First-principles data

Compound, Symmetry, Functional, Result
CdHg4Se4Te, I-4m2, PET-OMat-S (machine-learned potential), volume of the unit cell 636.4 Å³; number of formula units Z 2
brannerite-type ThTi₂O₆, -, SevenNet-0 (machine-learned potential), volume of the unit cell (Z = 2) 237.5 Å³
Sc₂InYN₄, R3m, vdW-DF-cx, volume of the unit cell (hexagonal axes) 296.9 Å³; number of formula units Z 3
Mg₃SnSe₄, Cmmm, DFT-PBEsol, volume of the unit cell (Z = 2) 352.7 Å³; volume per atom 22.04 Å³